When tetragonal NaErWMoO8 (I-4, tetragonal) is calculated with r²SCAN shifted to the HSE06 gap (remark: 4f levels left out), the direct-transition absorption onset at α = 1 × 10⁴ cm⁻¹ is 4.80 eV, the theoretical onset energy in excess of the band gap Eg is 0.07 eV, the direct-transition absorption onset at α = 10 × 10⁴ cm⁻¹ is 5.17 eV, the linear absorption coefficient (direct transitions, 589 nm) is 0.00 per μm and the maximum theoretical PV efficiency for a 0.5-micrometer-thick absorber (direct absorption only) is 0.0 %.
We ran r²SCAN+U on triclinic AgMnHF6 (P1, triclinic) and found that its enthalpy of formation is -2.02 eV per atom.
We ran r²SCAN on α-OsP4 (at T = 600 K) and found that its intragranular κ_lat along the a axis (grain size 100 nm) is 5.0 W/m-K, its lattice thermal conductivity along the b axis within a single 100 nm grain is 5.3 W/m-K and its c-axis lattice thermal conductivity of a single 100 nm grain is 6.2 W/m-K.
We ran r²SCAN on orthorhombic Li3ClF2 (Immm, orthorhombic) and found that its electron m* (∥ b) is 0.54 mₑ, its me*[001] is 0.73 mₑ and its me* along a is 0.87 mₑ.
We ran r²SCAN on orthorhombic Li2Si2O5 (Ccc2, orthorhombic) (at T = 300 K) and found that its third-order anharmonic force in classically sampled thermal configurations as a percent of the harmonic force is 14, its percentage of the inverse lifetime of heat-carrying phonons due to four-phonon collisions is 15 and its percentage of lattice thermal conductivity from wave-like tunnelling is 7.
When F-43m NbRuSb(110) on I-42d CuGaS2(110) is calculated with r²SCAN+rVV10, the work per unit area to separate the interface into two free surfaces is 1.73 J m-2, the shortest nearest-neighbour distance across the interface is 2.39 Å and the interface dipole barrier is -0.964 eV.
We ran r²SCAN on LaMg11Al (C2/m) and found that its real part ε1 of the complex permittivity for 633 nm light is -24 and its imaginary part of the dielectric constant at a wavelength of 633 nm is 21.
We ran revPBE+D3 on half-Heusler TiNiSn and found that its theoretical bandgap energy is 0.48 eV.